Simulation summary

formula; space group; theory; remark; result
Li2MgCdSb2; P-4m2; HSE06; -; "volume of the conventional unit cell 147.2 Å³; number of atoms in the cell 6; volume per atom 24.54 Å³"
Heusler Co2FeGe; -; MACE-MPA-0 (machine-learned potential); -; "volume of the conventional unit cell 188.5 Å³; number of formula units Z 4; volume per atom 11.78 Å³"
GdSiBO5; P31; r²SCAN; -; "volume of the conventional unit cell (Z = 3) 257.3 Å³; volume per atom 10.72 Å³"
Rb2Sb2Se3Te; P1; r²SCAN; -; "volume of the conventional unit cell 312.2 Å³; number of formula units Z 1"
BrClCs2I4Pb; I4mm; PET-OMat-S (machine-learned potential); doubtful: it relaxed to a cell whose proportions differ from the given one's by over 8%; "volume of the conventional unit cell 817.8 Å³; number of atoms in the cell 18; volume per atom 45.43 Å³"
AlAsGa3P3; Pm; PBEsol; -; "volume of the conventional unit cell 166.4 Å³; number of formula units Z 1; volume per atom 20.80 Å³"
Bi2S3; C2/m; PET-OMAD-S+D3(BJ) (machine-learned potential); -; volume of the conventional unit cell (20 atoms) 456.0 Å³
HfO4V; R-3m; PBEsol; -; "volume of the conventional unit cell (hexagonal axes) 175.3 Å³; number of atoms in the cell 18"
Cl4MnNa2; Pbam; PBE; -; "volume of the conventional unit cell (14 atoms) 325.0 Å³; volume per atom 23.21 Å³"
C4CdN4Pt; Immm; r²SCAN; -; volume of the conventional unit cell (20 atoms) 363.8 Å³
triclinic ruthenium tetraphosphide; -; CAM-B3LYP; -; volume of the conventional unit cell (15 atoms) 236.1 Å³
In2LiPSe2; Cc; HSE06; -; "volume of the conventional unit cell 629.5 Å³; number of atoms in the cell 24; volume per atom 26.23 Å³"
Ce2Fe2O3S2; I4/mmm; r²SCAN; -; "volume of the conventional unit cell 276.8 Å³; number of formula units Z 2"
C4Sc3; P4/m; r²SCAN; -; volume of the conventional unit cell (Z = 10) 858.9 Å³
monoclinic barium bismuth oxide; C2/m; MACE-MPA-0 (machine-learned potential); -; "volume of the conventional unit cell 343.9 Å³; number of formula units Z 4"
Mg24Sr5; I-43m; r²SCAN; -; "volume of the conventional unit cell 1585 Å³; number of atoms in the cell 58; volume per atom 27.32 Å³"
AsNa; P212121; PBEsol; -; "volume of the conventional unit cell 381.9 Å³; number of atoms in the cell 16"
Al2Pd; Fm-3m; MEAM (force field); -; "volume of the conventional unit cell 188.1 Å³; number of formula units Z 4"
BiGaO3; R3c; PBEsol; -; "volume of the conventional unit cell (hexagonal axes) 361.5 Å³; number of atoms in the cell 30"
Fe6Ge6Lu4Os; Im-3m; PBE; -; "volume of the conventional unit cell 531.1 Å³; number of atoms in the cell 34"
ordered Si0.5Ge0.375Sn0.125; Cmm2; MACE-MPA-0 (machine-learned potential); -; "volume of the conventional unit cell 368.4 Å³; number of atoms in the cell 16"
ScAlTa2O8; Cmmm; r2SCAN+rVV10; -; volume of the conventional unit cell (24 atoms) 263.8 Å³
PbTe3Tl4; I4/mcm; revPBE+D3; -; "volume of the conventional unit cell 1014 Å³; number of formula units Z 4"
Al4CuNiPt2; Cmmm; PET-OMat-S (machine-learned potential); doubtful: it relaxed to a cell whose proportions differ from the given one's by over 8%; "volume of the conventional unit cell 219.8 Å³; number of formula units Z 2; volume per atom 13.74 Å³"
NbO4Ti; Cm; PET-OMat-S (machine-learned potential); -; "volume of the conventional unit cell (24 atoms) 314.1 Å³; volume per atom 13.09 Å³"
CaCu2Ga4Y; Amm2; PET-OMat-S (machine-learned potential); -; "volume of the conventional unit cell 292.2 Å³; number of formula units Z 2"
Bi2SrTe4; R-3m; r2SCAN+rVV10; -; "volume of the conventional unit cell (hexagonal axes) 753.7 Å³; number of atoms in the cell 21"
Pt3Se7TeTi; Cm; r2SCAN+D3(BJ); -; "volume of the conventional unit cell 542.1 Å³; number of formula units Z 2"
Mg2Cd3S3Te2; R3m; SevenNet-l3i5 (machine-learned potential); -; "volume of the conventional unit cell (hexagonal axes) 868.0 Å³; number of formula units Z 3; volume per atom 28.93 Å³"
Al3Ni2W; P4/mmm; OFR2; -; "volume of the conventional unit cell 76.77 Å³; number of atoms in the cell 6; volume per atom 12.80 Å³"
Cu6Ir; R-3m; BEEF-vdW; -; "volume of the conventional unit cell (hexagonal axes) 267.8 Å³; number of formula units Z 3"
TeO3; Pnnm; r2SCAN+D3(BJ); doubtful; volume of the conventional unit cell (Z = 4) 187.0 Å³